DFT results

Tl4InBr7 [No. 12] by r²SCAN+rVV10 → unit cell volume 820.3 Å³, number of atoms in the cell 24, volume per atom 34.18 Å³
rock-salt ZnS [Fm-3m] by HSE06 → unit cell volume (8 atoms) 130.9 Å³
Hf2ZrInC [P4/mmm] by SG4 → unit cell volume 90.45 Å³, number of atoms in the cell 5
BaLaZn2Si2 [No. 164] by r²SCAN+D3(BJ)-ATM+SOC → unit cell volume (6 atoms) 145.6 Å³
ZrZn2 [No. 189] by SevenNet-0 (machine-learned potential) → unit cell volume 156.7 Å³, number of atoms in the cell 9
ScTiIr [No. 189] by HSE03 → unit cell volume 162.6 Å³, number of formula units Z 3, volume per atom 18.07 Å³
InGa3P3Sb [No. 6] by PBEsol → unit cell volume 187.5 Å³, number of atoms in the cell 8
orthorhombic palladium disulfide by MACE-MPA-0 (a learned potential that was trained on PBE), at its own relaxed structure and not DFT's → unit cell volume 271.9 Å³, number of atoms in the cell 12